First-principles data

| formula | symmetry | case | theory | remark | result |
|---|---|---|---|---|---|
| Mg$_3$CdF$_8$ | Cmmm, no. 65 | +3% equibiaxial strain in (100), other strain components zero | PET-OMat-S (machine-learned potential) | - | E$_{strain}$ 14.28 meV per atom; mean in-plane normal stress in the tension-positive convention 5.636 GPa |
| GaAl$_3$P$_4$ | Pmm2, no. 25 | zinc replacing aluminum (site 1 of 2), sublattice concentration 1/12 | r²SCAN | doubtful | ΔE$_{sub}$ 1.7 eV |
| cuprite (Cu$_2$O) | - | vacancy–hydrogen complex ($\mathrm{Va_{O}}$–$\mathrm{H_{i}}$) | HSE | the host may rearrange around H_i(-1) | E$_{bind}$ ($\mathrm{Va_{O}}$[0] + $\mathrm{H_{i}}$[-] -> ($\mathrm{Va_{O}}$-$\mathrm{H_{i}}$)[-], positive if bound) 0.63 eV |
| Mg$_3$Pt$_{12}$Cu | P4/mmm, no. 123 | - | r²SCAN | - | mean net atomic charge of Mg from Bader analysis 1.66 e; mean net atomic charge of Pt from Bader analysis -0.46 e; mean net atomic charge of Cu from Bader analysis 0.51 e |
| Mn$_2$CrO$_6$ | P-31m, no. 162 | - | HSE | - | maximum absolute local magnetic moment on Mn (atomic-sphere integration) 2.59 Bohr magnetons; maximum absolute local magnetic moment on Cr (atomic-sphere integration) 1.80 Bohr magnetons |
| YAgOTe | P4/nmm, no. 129 | - | HSE06+SOC | - | S$_{undoped}$(900 K) 249 uV/K |
| TlCuVCl$_5$ | C2/c, no. 15 | - | r²SCAN+SOC | - | spin contribution to the magnetization 0.12 T |
| Ba$_6$TeSe$_2$S$_3$ | C2/m, no. 12 | (100)-oriented surface, outermost layer Ba$_2$TeS, subsurface BaSeS, from the bulk band edges | r²SCAN+rVV10 | - | surface ionization potential 4.6 eV |